r²SCAN+rVV10 predicts that Ba2InNbO6 (P4mm) has a formation energy of -2.96 eV per atom.
r²SCAN+rVV10 predicts that C10H16CdN2O4S4 (P-1) has an energy above hull of 218 meV/atom, a cohesive energy of 4.32 eV/atom and a density of 1.98 g/cm³.
TM gives the (001) surface of VNiGe (P21/m) (13.4 Å film) a density of states within about 0.2 eV of the Fermi level of 0.761 states/eV per atom.
linear response in r²SCAN gives Sn2Se3 (P-3m1) an electron-phonon coupling λ in r2SCAN of 0.74.
r²SCAN gives amorphous Si61Sr20Al19 oxide (remark: a learned potential made the glass) a static dielectric constant of 6.57.
r²SCAN gives Sr2Au3Ga4Si (P-4m2) an interband ε2 (3 eV) of 11 and an interband ε2 (5 eV) of 5.6.
HSE06 predicts that Ba3Zn5Sc2O11 (F-43m) has a calculated least direct gap of 4.16 eV and a calculated band gap with spin-orbit coupling of 4.15 eV.
r²SCAN+rVV10 predicts that Cu2MgGeTe4 (I-42m) (at 300 K) has a lattice thermal conductivity (a) of 6.7 W/(m K), a lattice thermal conductivity (b) of 6.7 W/(m K) and a lattice thermal conductivity (c) of 5.1 W/(m K).
PBEsol gives Zr2SiGeO8 (Pmma) an electron effective mass of 0.46 electron masses.
r²SCAN gives the (110) surface of BiIrSe (P213) (ending in Bi over BiIrSe) a tensile surface stress averaged over directions of 0.4 N/m.
HSE06 predicts that Y2AgCuO4 (P-6m2) has an electronic permittivity of 4.14, a refractive index of 2.03, a birefringence of 0.090, a reflectance below the gap of 0.116 and an electronic polarisability of 15.5 Å³ per formula unit.
HSE06 with spin–orbit coupling predicts that Si0.5625Ge0.4375/Si0.3125Ge0.6875 on Ge(001) has an electron barrier from the first layer into the second of 0.243 eV, a hole barrier from the first layer into the second of -0.129 eV, a calculated first layer's gap of 0.640 eV and a calculated second layer's gap of 0.753 eV.
r²SCAN gives LaGeS3 (P21/c) (at 300 K) a lattice thermal conductivity (a) of 1.3 W/(m K), a lattice thermal conductivity (b) of 1.6 W/(m K) and a lattice thermal conductivity (c) of 1.3 W/(m K).
r²SCAN with spin–orbit coupling predicts that p-type carriers in Bi3InSe6 (R3m) (remark: The undoped crystal's own electrons and holes change the coefficient by 10 μV/K or more up to 10¹⁸ per cm³ at 300 K, up to 10¹⁹ at 600 K and up to 10²⁰ at 900 K, and the second set's often at heavier doping and lower temperature too. Those values, of which some even have their sign reversed, hang on the gap, and on giving electrons and holes the same relaxation time. r2SCAN usually makes a gap too narrow. HSE06 gives these bands a gap of 0.29 eV) has a Seebeck coefficient at 900 K (doping 1e+18 per cm³) of -98 μV/K, a Seebeck coefficient at 900 K (doping 1e+20 per cm³) of 213 μV/K and a Seebeck coefficient at 900 K (doping 1e+21 per cm³) of 138 μV/K.
r²SCAN with HSE06 band edges gives a Be self-interstitial in Be5Te3Se2 (I-4m2) (remark: further charges may be stable) a transition level above valence band (+2/+1) of 1.30 eV, a transition level below conduction band (+2/+1) of 1.35 eV, a transition level above valence band (+1/0) of 2.07 eV and a transition level below conduction band (+1/0) of 0.58 eV.
r²SCAN gives Ga4P2AsSb (P-42m) an elastic constant C13 of 50.91 GPa, an elastic constant C33 of 117.3 GPa, an elastic constant C44 of 58.64 GPa, a Poisson's ratio (Hill average) of 0.235, a Vickers hardness (empirical estimate) of 7.104 GPa and a longitudinal speed of sound in a polycrystal of 5.278 km/s.
r²SCAN gives B3 MgS an electron Frohlich coupling of 0.890, an electron polaron binding of 48 meV, an electron polaron mass of 0.33 m_e, a hole Frohlich coupling of 2.29, a hole polaron binding of 127 meV and a hole polaron mass of 3.0 m_e.
LDA gives GaSe2 (P1) (+2.4% uniaxial strain along [100], other dimensions held) a calculated band gap of 0.42 eV.
r²SCAN with spin–orbit coupling gives RbMg2Cl5 (Cmcm) a valence spin splitting of 0.00 meV, a valence spin splitting coefficient α of 0.00 eV Å, a conduction spin splitting of 0.00 meV and a conduction spin splitting coefficient α of 0.00 eV Å.
r²SCAN predicts that TaNi7As2 (I4/mmm) has a magnetisation of 0.076 T and a spin polarisation at Fermi level of 24 %.
r²SCAN+rVV10 gives NaCaNpBr6 (P-31c) an electron density of states mass of 29 m_e, an effective density of conduction states at 300 K of 3.9e+21 per cm³, a distance to the next conduction band of its spin of 0.00 eV, a distance to the conduction bottom of the other spin of 0.84 eV, a hole mass of 37 m_e and a hole density of states mass of 12 m_e.
r²SCAN predicts that LaRuGa (Pnma) has a plasma frequency of 3.06 eV, a rms Fermi velocity of 3.40 ×10⁵ m/s, a resistivity times mean free path of 19.5 ×10⁻¹⁶ Ω m², a lowest plasma frequency of 2.85 eV, a highest plasma frequency of 3.37 eV and a resistivity times mean free path along best axis of 16.0 ×10⁻¹⁶ Ω m².
r²SCAN predicts that Sc2Zn3Ga (Pmm2) has a nearest neighbours (Zn–Zn) of 2.46 Å, a nearest neighbours (Zn–Ga) of 2.50 Å and a nearest neighbours (Sc–Zn) of 2.94 Å.
r²SCAN with HSE06 band edges predicts that Li on Mg's site in MgAl2SiN4 (I-42m) (remark: further charges may be stable) has a unpaired electrons (charge 0) of 1 and a unpaired electrons (charge -1) of 0.00.